According to DFT-HSE06, a neutral vacant Zn site (site 3 of 4) in trigonal Mg3Zn8Sn (P3m1, trigonal) (calculated in a cell of 36 atoms) has a density of states within about 0.4 eV of the Fermi level of 0.278 states/eV per atom.
According to DFT-HSE06, In on the Sn site in tetragonal U2Fe2Sn (P4/mbm, tetragonal) (25% In doping) (remark: doubtful: the average over energy may be far from the value at the Fermi level itself, and can even change the other way) has a density of states within about 0.4 eV of the Fermi level of 0.578 states/eV per atom.
According to DFT-HSE06, Au3Ag7Zn (P3) (remark: doubtful) has a density of states within about 0.4 eV of the Fermi level of 0.205 states/eV per atom.
At the LAK level, hexagonal Zr5CdPb3 (P6_3/mcm, hexagonal) shows a density of states within about 0.4 eV of the Fermi level of 0.695 states/eV per atom.
According to vdW-DF-C09, TaSiTe (P4/nmm) has a density of states within about 0.4 eV of the Fermi level of 0.435 states/eV per atom.
At the DFT-HSE06 level, orthorhombic Hf2Sb (Fmmm, orthorhombic) shows a density of states within about 0.4 eV of the Fermi level of 0.494 states/eV per atom.
According to DFT-PBEsol, monoclinic La8Bi2Te4SeS (C2/m, monoclinic) has a density of states within about 0.4 eV of the Fermi level of 0.547 states/eV per atom, a shear modulus (Hill average) of 30.56 GPa, a Young's modulus (Hill average) of 78.89 GPa, a Poisson's ratio (Hill average) of 0.291, a longitudinal speed of sound in a polycrystal of 3.831 km/s and a transverse speed of sound in a polycrystal of 2.081 km/s.
According to DFT-r2SCAN, Cl on the Se site in cubic Y4AsSe3 (Pm-3m, cubic) (1 in every 12 substituted) has a density of states within about 0.4 eV of the Fermi level of 0.450 states/eV per atom.
According to DFT-PBEsol, HfVNi2Ge2 (Pmm2) (2 + 2 superlattice) has a density of states within about 0.4 eV of the Fermi level of 0.760 states/eV per atom, a spin polarisation near the Fermi level of 6.48 % and a largest spin moment on one atom of 0.272 μB.
According to r²SCAN+rVV10, orthorhombic Ba2Mn2FeCoP4 (C222, orthorhombic) (remark: doubtful: the cells may be in different spin or electronic states, so their differences needn't come from the stated change) has a density of states within about 0.4 eV of the Fermi level of 0.760 states/eV per atom and an energy of mixing from BaMnCoP2 and BaMnFeP2 in the I-4m2 structure of 34.33 meV/atom.
At the DFT-HSE06 level, hexagonal TiCr2AlC2 (P6_3/mmc, hexagonal) (+2% uniaxial deformation along [0001], cell otherwise fixed) shows a density of states within about 0.4 eV of the Fermi level of 0.252 states/eV per atom, a spin polarisation near the Fermi level of 11.29 % and a largest spin moment on one atom of 2.186 μB.
According to r²SCAN+rVV10, Ni2Si (Pnma) (-1.5% biaxial strain in the (100) plane) has a density of states within about 0.4 eV of the Fermi level of 0.367 states/eV per atom and a mean in-plane stress, positive in tension of -5.130 GPa.